DFT results

When ZrCo₄Al₅ (space group #123) is calculated with LDA, the density of states within about 0.2 eV of the Fermi energy is 0.470 states/eV per atom.
When LaGaSi (space group #12) is calculated with SG4, the density of states within about 0.2 eV of the Fermi energy is 0.501 states/eV per atom.
When Sc₃C₂ (space group #164) (at a pressure of 10 GPa) is calculated with WC, the density of states within about 0.2 eV of the Fermi energy is 0.372 states/eV per atom.
When Pd₄Si (space group #129) is calculated with MS1, the density of states within about 0.2 eV of the Fermi energy is 0.390 states/eV per atom.
We ran vdW-DF3-opt1 on GeSc₂HfO₆ (space group #187) and found that its density of states within about 0.2 eV of the Fermi energy is 0.170 states/eV per atom.
When HfZrGe2 (space group R-3m) (on the lattice of HfTiGe2) is calculated with GGA-PBEsol, the density of states within about 0.2 eV of the Fermi energy is 0.224 states/eV per atom, the mean Fermi velocity ⟨vF⟩ is 4.879 10⁵ m/s, the Drude plasma energy ħω_p averaged over directions is 2.864 eV, the in-plane Drude plasma frequency is 2.696 eV, the ωp ∥ c is 3.172 eV and the product of resistivity and electron mean free path, averaged over directions is 33.02 10⁻¹⁶ Ω m².
We ran HSE on Cu₅Sn (space group #65) and found that its density of states within about 0.2 eV of the Fermi energy is 0.230 states/eV per atom.
We ran GGA-PBEsol on a (101̄1) slab of Nb₃W₂Mo₂ (space group #166) (film thickness 7.7 Å) and found that its density of states within about 0.2 eV of the Fermi energy is 0.875 states/eV per atom.
When TiPtTe₄ (space group #10) is calculated with r²SCAN+rVV10, the density of states within about 0.2 eV of the Fermi energy is 0.522 states/eV per atom.
We ran r²SCAN+SOC on Sn₂Si₇C (space group #160) (under biaxial strain of +1.5% in the (0001) plane, other dimensions fixed) and found that its density of states within about 0.2 eV of the Fermi energy is 0.061 states/eV per atom.
When TaV2C2 (space group R-3m) is calculated with TPSS, the density of states within about 0.2 eV of the Fermi energy is 0.524 states/eV per atom.
We ran LAK on TaWS₂Se₂ (space group #156) (biaxially strained by +1% in the (0001) plane) and found that its density of states within about 0.2 eV of the Fermi energy is 0.411 states/eV per atom.
We ran HSE on the (001) surface of Pd3CuZn (space group Cmcm) (8.1 Å film) and found that its density of states within about 0.2 eV of the Fermi energy is 0.223 states/eV per atom.
We ran rVV10 on Ir2PtCu (space group P4/mmm) and found that its density of states within about 0.2 eV of the Fermi energy is 1.224 states/eV per atom, its mean Fermi velocity ⟨vF⟩ is 3.519 10⁵ m/s, its isotropic shear modulus μ (Hill approximation) is 101.8 GPa, its Young's modulus (Voigt–Reuss–Hill average) is 267.6 GPa, its elastic stiffness coefficient c11 is 392.0 GPa and its elastic stiffness coefficient c12 is 156.8 GPa.
When a (112̄0) slab of La₂RuSi (space group #160) (film thickness 10.4 Å) is calculated with optB88-vdW, the density of states within about 0.2 eV of the Fermi energy is 0.997 states/eV per atom.
When Co₂NiAl₅ (space group #107) (uniaxially strained by +1.2% along [100]) is calculated with LDA, the density of states within about 0.2 eV of the Fermi energy is 0.467 states/eV per atom.
When Au₃Ge (space group #221) is calculated with LDA (VWN), the density of states within about 0.2 eV of the Fermi energy is 0.296 states/eV per atom.
We ran LDA on ZrTiPd₂Si₄ (space group #6) (under biaxial strain of +1.5% in the (001) plane, other dimensions fixed) and found that its density of states within about 0.2 eV of the Fermi energy is 0.431 states/eV per atom.
We ran MS2 on TaHfS₃Se (space group #156) (in the VHfS₃Se lattice) and found that its density of states within about 0.2 eV of the Fermi energy is 0.398 states/eV per atom.
When Lu5Se4P (space group I4/mmm) is calculated with LDA, the density of states within about 0.2 eV of the Fermi energy is 0.373 states/eV per atom.
We ran rev-vdW-DF2 on Au₂GaSn₂ (space group #36) and found that its density of states within about 0.2 eV of the Fermi energy is 0.260 states/eV per atom.
When VTiCN (space group R-3m) is calculated with HSE, the density of states within about 0.2 eV of the Fermi energy is 0.331 states/eV per atom.
When RuNiAgAl₂ (space group #107) (biaxially strained by +1.5% in the (001) plane) is calculated with optB86b-vdW, the density of states within about 0.2 eV of the Fermi energy is 0.417 states/eV per atom, the energy relative to the unstrained structure is 4.230 meV atom⁻¹ and the mean in-plane stress σ∥ (positive = tensile) is 3.338 GPa.
We ran GGA-PBEsol on FePt₂Ga (space group #139) and found that its density of states within about 0.2 eV of the Fermi energy is 0.773 states/eV per atom, its mean Fermi velocity ⟨vF⟩ is 3.079 10⁵ m/s, its spin polarisation of the electronic states near the Fermi level is -67.77 %, its isotropic shear modulus μ (Hill approximation) is 71.20 GPa, its Young's modulus (Voigt–Reuss–Hill average) is 192.6 GPa and its elastic stiffness coefficient c11 is 288.8 GPa.
When ZrZn₂Sb (space group #119) is calculated with rSCAN, the density of states within about 0.2 eV of the Fermi energy is 0.363 states/eV per atom and the mean Fermi velocity ⟨vF⟩ is 5.245 10⁵ m/s.
When Mg₄IrCuSn₂ (space group #187) is calculated with HISS, the density of states within about 0.2 eV of the Fermi energy is 0.181 states/eV per atom.
We ran AM05 on YZrTe (space group #129) and found that its density of states within about 0.2 eV of the Fermi energy is 0.541 states/eV per atom.
When a (110) slab of FeNiZn₂ (space group #123) (film thickness 5.5 Å) is calculated with LDA, the density of states within about 0.2 eV of the Fermi energy is 0.776 states/eV per atom, the spin polarisation of the electronic states near the Fermi level is -53.17 % and the largest on-site spin moment is 2.579 μ_B.
We ran PBEsol+SOC on WRu2Co (space group P4/mmm) and found that its density of states within about 0.2 eV of the Fermi energy is 0.878 states/eV per atom.
We ran rSCAN on delafossite PtCoO₂ (at a pressure of 15 GPa) and found that its density of states within about 0.2 eV of the Fermi energy is 0.123 states/eV per atom.
We ran LDA on tungsten diarsenide (WAs₂) (space group #36) and found that its density of states within about 0.2 eV of the Fermi energy is 0.216 states/eV per atom.
We ran LDA on La₄SnSe₃ (space group #139) and found that its density of states within about 0.2 eV of the Fermi energy is 0.405 states/eV per atom.